First-principles data

r2SCAN+rVV10 gives Pm2GeCl2 [R-3m] (remark: 4f levels left out) a calculated smallest direct gap of 0.59 eV. HSE06 hybrid DFT predicts that the gold bismuth oxide AuBiO2 [C2/m] has a calculated E_gap of 2.09 eV. r2SCAN+rVV10 predicts that TbMg(110) on top of TiN(100), coincidence cell 2 has a work of interfacial separation of 2.06 J m⁻², a minimum distance across the interface d_min of 2.19 Å and a Φ(film) − Φ(substrate) of 0.841 eV. r2SCAN meta-GGA gives the V_{Ba} (q = 0) defect in BaPd2PSb [I4/mmm] (calculated in a cell of 30 atoms) a density of states within about 0.4 eV of the Fermi energy of 0.438 states/eV per atom. MN12-L gives CrB-type VB (-0.8% strain applied along the [010] axis) a density of states within about 0.2 eV of the Fermi energy of 0.274 states/eV per atom and a mean magnitude of the group velocity on the Fermi surface of 4.132 10⁵ m/s. r2SCAN shifted to the HSE06 gap predicts that the magnesium gallium fluoride MgGaF5 [Immm] has a n(0) of 1.39, a high-frequency relative permittivity of 1.94, an index of refraction at 589 nm of 1.40, a long-wavelength Δn of 0.011, a birefringence Δn at 589 nm of 0.011 and a Vd of 110. HSE06 + spin-orbit coupling predicts that electrons in HgPdP2O7 [C2/c] has a peak thermoelectric power factor per relaxation time at 300 K of 9.8 ×10¹⁰ W/(m K² s), a peak thermoelectric power factor per relaxation time at 600 K of 18 ×10¹⁰ W/(m K² s) and a peak thermoelectric power factor per relaxation time at 900 K of 21 ×10¹⁰ W/(m K² s). r2SCAN meta-GGA gives the yttrium rhodium oxide YRh4O8 [R-3m] a zz component of the Y electric-field-gradient tensor in its principal axis system of -2.37 ×10²¹ V/m² and an EFG asymmetry parameter η at the Y site of 0.00. r2SCAN meta-GGA predicts that Zr6Fe7 [R-3m] has a DOS at the Fermi level of 0.63 per eV per atom. r2SCAN meta-GGA gives CrNi14Zn [P4/mmm] a mean atoms-in-molecules (AIM) basin volume for Cr of 9.8 Å3, a mean atoms-in-molecules (AIM) basin volume for Ni of 10.9 Å3 and a mean atoms-in-molecules (AIM) basin volume for Zn of 10.3 Å3. r2SCAN+U, scaled to measurement gives the barium magnesium fluoride Ba2MgF6 [I4/mmm] an Eem(Mn²⁺) from r²SCAN+U of 1.92 eV. r2SCAN+U predicts that the strontium indium neptunium bromide SrIn2NpBr8 [P2/m] has an E_above_hull of 128 meV atom⁻¹ and a density ρ of 4.19 g cm⁻³. r2SCAN meta-GGA gives Hg3Zn5S5Se3 [P3m1] (-1% biaxial strain in the (0001) plane) a volume of 22.7 Å3/atom. HSE06 hybrid DFT predicts that the V_{N}-Zn_{Al} complex in 2H-AlN (remark: at or just beyond a band edge in HSE06) has a triple acceptor level (2-/3-) above Ev of 5.92 eV and a triple acceptor level (2-/3-) below Ec of -0.32 eV. r2SCAN meta-GGA gives Mn4GeS8 [F222] a valence band DOS mass of 4.2 m_0, a valence-band effective DOS at 300 K of 2.1e+20 per cm³ and a spacing between the uppermost valence band and the next one of like spin of 0.51 eV. r2SCAN meta-GGA predicts that W3MoRu2 [Cmmm] (on the lattice of Nb3MoRu2) has a density of states within about 0.2 eV of the Fermi energy of 0.896 states/eV per atom. r2SCAN meta-GGA predicts that Ni5RhPt4 intermetallic [P4/mmm] has a Fermi-level DOS including spin-orbit effects of 0.99 per eV per atom and a cohesive energy Ec including the spin-orbit interaction of 4.96 eV/atom. HSE06 hybrid DFT predicts that CsAuCl2 [R-3m] has a calculated E_gap of 4.97 eV. SevenNet-0 (machine-learned potential) gives HfNiBi [F-43m] (+3% biaxial strain in the (110) plane, other dimensions held) a softest optical mode frequency at q = 0 (negative if unstable) of 104.6 cm-1. r2SCAN+rVV10 gives C26H28CoN4O12 [P-1] an opposite-spin valence band edge below the VBM of 0.36 eV and an opposite-spin conduction band edge above the CBM of 0.03 eV. r2SCAN+rVV10 predicts that α-SnS [Pnma] has a single-axis rms displacement u_rms (Sn, 0 K) of 0.045 Å and a single-axis rms displacement u_rms (S, 0 K) of 0.056 Å. r2SCAN meta-GGA gives the barium hafnium nitride Ba4HfN4 [P-1] an elastic constant C45 of -1.0 GPa, an elastic constant C46 of -0.4 GPa and an elastic constant C56 of 0.1 GPa. HSE06 hybrid DFT predicts that CsK2AuO [P4/mmm] has a calculated smallest direct gap of 1.13 eV, a calculated SOC-corrected band gap of 0.88 eV and a calculated Eg^dir (with SOC) of 1.07 eV. DFT (PBEsol) gives RhPS [Pmn2_1] an orientationally averaged effective hole mass (harmonic average) of 0.428 m_0, a G_VRH of 96.51 GPa, an aggregate Young's modulus Y (VRH) of 245.4 GPa, a Voigt-Reuss-Hill Poisson ratio ν_VRH of 0.271 and a polycrystalline longitudinal sound velocity of 7.129 km s⁻¹. r2SCAN + spin-orbit coupling predicts that Ga5As3S3 [Pmm2] has an intrinsic Seebeck coefficient at 900 K of -199 μV K⁻¹. OFR2 gives TiNbZn2 intermetallic [P4/mmm] (uniaxial strain ∥ [100]: +2%, transverse dimensions constant) a density of states within about 0.2 eV of the Fermi energy of 0.661 states/eV per atom, a mean magnitude of the group velocity on the Fermi surface of 3.910 10⁵ m/s, a strain energy of 3.987 meV atom⁻¹ and a stress along the uniaxial loading direction (positive for tension) of 4.106 GPa. r2SCAN meta-GGA gives La2GeSi2 [C2/m] a mean atoms-in-molecules (AIM) basin volume for La of 23.9 Å3, a mean atoms-in-molecules (AIM) basin volume for Ge of 24.0 Å3 and a mean atoms-in-molecules (AIM) basin volume for Si of 24.6 Å3. HSE06 hybrid DFT predicts that Cd substituting for In (site 1 of 5) in In5Al2NP6 [Cm] (6.67% Cd) has a calculated widest band gap in the vicinity of the Fermi level of 1.223 eV and a calculated gap between the highest occupied and lowest unoccupied levels of 0.000 eV. r2SCAN meta-GGA predicts that a (011) slab of silver manganese tin sulfide AgMnSnS4 [Imma] (terminated by half a layer of Sn over Ag) has a filled surface-state level above Ev of 0.11 eV and a direction-averaged surface stress (tensile positive) of 0.3 N/m. HSE06 + spin-orbit coupling gives a GaAs0.0625P0.9375/In0.4375Al0.5625P heterostructure, coherently strained to (001)-oriented GaAs0.0625P0.9375 a CBO (second layer relative to the first layer) of -0.411 eV, a VBO (first layer relative to the second layer) of 0.205 eV, a calculated band gap Eg of the first layer of 2.181 eV and a calculated band gap Eg of the second layer of 1.975 eV. r2SCAN meta-GGA predicts that La2InGa2 [P4/mbm] has a plasma energy ħω_p of 2.66 eV, an RMS Fermi velocity of 3.20 ×10⁵ m/s, a figure of merit ρ0λ of 24.3 ×10⁻¹⁶ Ω m², a plasma frequency along the direction where it is lowest of 2.66 eV, a maximum Drude plasma frequency of 2.67 eV and a resistivity × MFP along the best axis of 22.0 ×10⁻¹⁶ Ω m². r2SCAN meta-GGA gives the barium thorium titanium oxide Ba2ThTiO6 [P4/mmm] a shear modulus μ of 74 GPa and a modulus of elasticity in tension of 188 GPa.